DFT results

## Pnma PtSi(100) on Pm-3m BaSnO3(100)
r2SCAN+rVV10 results
minimum atom–atom distance between film and substrate: 1.65 Å
interfacial dipole energy: 0.807 eV

## P212121 As2O5(110) on I-42d SiO2(101)
r2SCAN+rVV10 results
minimum atom–atom distance between film and substrate: 1.63 Å

## I4/mmm TiH2(101) on Pbam PbZrO3(100)
r2SCAN+rVV10 results
minimum atom–atom distance between film and substrate: 1.95 Å
interfacial dipole energy: 0.62 eV

## cubic YPd3(100) grown on defect chalcopyrite zinc aluminum selenide (001)
r2SCAN+rVV10 results
minimum atom–atom distance between film and substrate: 2.38 Å
interfacial dipole energy: -0.591 eV

## hexagonal magnesium(0001) grown on orthorhombic calcium titanate (001)
r2SCAN+rVV10 results
minimum atom–atom distance between film and substrate: 1.97 Å
interfacial dipole energy: 0.222 eV

## tetragonal V3B2(100) grown on monoclinic lanthanum tantalate (100), lattice match 2
r2SCAN+rVV10 results
minimum atom–atom distance between film and substrate: 1.92 Å
interfacial dipole energy: 1.07 eV

## monoclinic tantalum diarsenide (20-1) grown on orthorhombic barium magnesium fluoride (010)
r2SCAN+rVV10 results
minimum atom–atom distance between film and substrate: 2.96 Å
interfacial dipole energy: 0.171 eV

## Im-3m Ir3Ge7(110) on F-43m BeSe(110)
r2SCAN+rVV10 results
minimum atom–atom distance between film and substrate: 2.38 Å
interfacial dipole energy: -0.0562 eV

## tetragonal tin(100) grown on cubic gallium nitride (110)
r2SCAN+rVV10 results
minimum atom–atom distance between film and substrate: 2.25 Å
interfacial dipole energy: -0.325 eV

## fcc aluminum(111) grown on rocksaline MgMoN2(10-14), lattice match 2
r2SCAN+rVV10 results
minimum atom–atom distance between film and substrate: 1.91 Å
interfacial dipole energy: 0.501 eV

## L21 Co2FeAl(100) grown on cubic zinc gallate (100)
r2SCAN+rVV10 results
minimum atom–atom distance between film and substrate: 1.75 Å
interfacial dipole energy: -1.93 eV

## P4/mmm TiAlN2(001) [rock salt (100)] on F-43m HoNiSb(100)
r2SCAN+rVV10 results
minimum atom–atom distance between film and substrate: 1.90 Å
interfacial dipole energy: -1.95 eV

## α-Ti3SiC2(0001) grown on tetragonal Ba4Sb2O(001)
r2SCAN+rVV10 results
minimum atom–atom distance between film and substrate: 2.67 Å

## L12 VIr3(110) grown on tetragonal copper indium sulfide (110)
r2SCAN+rVV10 results
minimum atom–atom distance between film and substrate: 2.26 Å
interfacial dipole energy: -0.11 eV

## hexagonal palladium monotelluride (10-10) grown on tetragonal AlGaAs2(100) [zincblende (110)], lattice match 3
r2SCAN+rVV10 results
minimum atom–atom distance between film and substrate: 2.47 Å
interfacial dipole energy: 0.0738 eV

## monoclinic Nb2Se3(10-1) grown on monoclinic hafnium oxide (10-1)
r2SCAN+rVV10 results
minimum atom–atom distance between film and substrate: 2.17 Å
interfacial dipole energy: 0.48 eV

## fcc platinum(100) grown on orthorhombic scandium(III) sulfide (111)
r2SCAN+rVV10 results
minimum atom–atom distance between film and substrate: 2.29 Å
interfacial dipole energy: 0.303 eV

## β-WP2(010) grown on rhombohedral cesium dichloroiodide (10-11)
r2SCAN+rVV10 results
minimum atom–atom distance between film and substrate: 2.47 Å
interfacial dipole energy: 0.05 eV

## tetragonal hafnium dihydride (101) grown on cubic indium antimonide (100)
r2SCAN+rVV10 results
minimum atom–atom distance between film and substrate: 2.53 Å
interfacial dipole energy: -0.545 eV

## monoclinic niobium diarsenide (10-1) grown on orthorhombic yttrium orthoaluminate (110)
r2SCAN+rVV10 results
minimum atom–atom distance between film and substrate: 1.94 Å
interfacial dipole energy: 1.23 eV

## cubic iridium(100) grown on tetragonal InGaP2(112) [zincblende (110)]
r2SCAN+rVV10 results
minimum atom–atom distance between film and substrate: 2.27 Å
interfacial dipole energy: 1.44 eV

## tetragonal Pd4Se(100) grown on cubic gallium arsenide (110)
r2SCAN+rVV10 results
minimum atom–atom distance between film and substrate: 2.37 Å

## cubic magnesium aluminate (100) grown on tetragonal CZTSe(100)
r2SCAN+rVV10 results
minimum atom–atom distance between film and substrate: 1.91 Å

## orthorhombic iridium monosilicide (101) grown on orthorhombic dicesium trisulfide (110)
r2SCAN+rVV10 results
minimum atom–atom distance between film and substrate: 2.11 Å
interfacial dipole energy: 2.10 eV

## Im-3m W(100) on Fm-3m PbSe(100)
r2SCAN+rVV10 results
minimum atom–atom distance between film and substrate: 2.71 Å

## bcc chromium(111) grown on rhombohedral GST124(0001)
r2SCAN+rVV10 results
minimum atom–atom distance between film and substrate: 2.71 Å
interfacial dipole energy: -0.62 eV

## hexagonal InGaO3(0001) grown on cubic silicon(111)
r2SCAN+rVV10 results
minimum atom–atom distance between film and substrate: 1.70 Å

## Fm-3m Pt(110) on P21/c Ca3WO6(010)
r2SCAN+rVV10 results
minimum atom–atom distance between film and substrate: 2.00 Å
interfacial dipole energy: 1.03 eV

## ferroelectric orthorhombic zirconia(100) grown on silica(001) (P43212)
r2SCAN+rVV10 results
minimum atom–atom distance between film and substrate: 1.60 Å

## cubic V3Ge(100) grown on orthorhombic Ag2GeS3(100)
r2SCAN+rVV10 results
minimum atom–atom distance between film and substrate: 2.28 Å
interfacial dipole energy: -1.86 eV

## Pn-3m Cu2O(110) on P-4m2 InGaSb2(001) [zincblende (100)]
r2SCAN+rVV10 results
minimum atom–atom distance between film and substrate: 2.21 Å

## Fd-3m MgAl2O4(100) on I4/m Ba2CaWO6(001), fit 2
r2SCAN+rVV10 results
minimum atom–atom distance between film and substrate: 1.79 Å